DFT results

r2SCAN+rVV10 run on Sc₂Mg₂Te₅ in P1̄, no. 2 finished: magnetic moment per atom = 0.0 Bohr magnetons per atom